Crystal; Space group; Functional; Remark; Net magnetic moment [μB per formula unit]
K2Sr(O2)2; I-42d; r²SCAN; -; 0.00
HgIn4Te3; P2/c; r2SCAN+rVV10; -; 0.00
Sr6IrSb2; P-62m; r2SCAN+rVV10; -; 0.00
Fe5Ag4; I4/mmm; r²SCAN; -; 14.65
Hf2Ag; I4/mmm; r²SCAN; -; 0.00
Co2NiCu; I-4m2; r²SCAN; another spin order may be lower; 4.36
ScRu3Si2; P6/mmm; r2SCAN+rVV10; -; 0.93
CrRh3O6; Pc; r²SCAN; the magnetic order is undecided; 3.0
Na3TiCl6; Pmma; r²SCAN; -; 1.0
CuAuS; Cmcm; r²SCAN; -; 0.00
VReCl6; P-31m; r²SCAN; -; 0.00
TlAuTe; Pbca; r²SCAN; -; 0.00
Sr2Mg3In2; C2/m; r²SCAN; -; 0.26
HfSnO4; Pmma; HSE; -; 0.00
ThMnCo4; P-6m2; r²SCAN; -; 9.0
Ba4Ce3HfO12; R-3c; HSE; -; 0.00